Calculated properties

[r2SCAN] Ca2MgCu4Ge3 in P-4m2: theoretical bandgap = 0.00 eV
[r2SCAN+rVV10] AgK₄S₈U₃ in No. 166: centroid of the occupied U 5f PDOS (EF = 0) = -0.95 eV, S 3p orbital occupancy per atom = 4.7, centroid of the occupied S 3p PDOS (EF = 0) = -3.39 eV
[r2SCAN+rVV10 shifted to the HSE06 gap] BiDyNa₂Se₄ in No. 10: long-wavelength refractive index = 2.74, electronic contribution to the dielectric constant = 7.51, RI at 589 nm = 3.05, birefringence Δn at long wavelengths = 0.210, Δn(589 nm) = 0.329, photon energy at which the direct absorption coefficient reaches 1 μm⁻¹ = 2.68 eV
[r2SCAN] Ba2InSi in Amm2: elastic constant C11 = 62.8 GPa, elastic constant C12 = 16.8 GPa, elastic constant C13 = 9.7 GPa, elastic constant C22 = 54.9 GPa, elastic constant C23 = 17.6 GPa, elastic constant C33 = 35.0 GPa